Computed values

Calculations on CdI2-type vanadium diiodide (space group P-3m1) with r2SCAN+U+rVV10 yield a V RMS displacement per axis at 298 K of 0.112 Å and an I RMS displacement per axis at 298 K of 0.116 Å.
With DFT (r2SCAN), we obtain for NbMnRh2 (space group Pmmn) an enthalpy of formation of -0.47 eV/atom.
Calculations on ZrNb3Fe4P4 (space group Pm) with MACE-MPA-0 (machine-learned potential) yield a V/N of 13.1 A^3/atom.
Calculations on Ba4Ag2Au5 (space group P2/m) with DFT (r2SCAN) yield an ε2^inter(3 eV) of 5.7 and an ε2^inter(5 eV) of 5.2.
Calculations on NbNiZn2 (space group P4/mmm) with DFT (r2SCAN) yield a nearest-neighbour bond length d(Ni–Zn) of 2.47 Å and a nearest-neighbour bond length d(Nb–Zn) of 2.80 Å.
Calculations on Ba2GdO4 (space group I4/mmm) with DFT (r2SCAN) yield a saturation magnetization of 0.54 T and an electron spin polarisation at εF of 100 %.
With r2SCAN+rVV10, we obtain for La2MgSb4 (space group P-4m2) a resistivity × MFP, worst axis of 866 ×10⁻¹⁶ Ω m².
Calculations on NaLu(SO4)2 (space group P21/m) with DFT (r2SCAN) yield a distance to the convex hull of 0.0 meV/atom, a cohesive energy per atom of 5.05 eV/atom and a ρ_calc of 4.34 g/cm^3.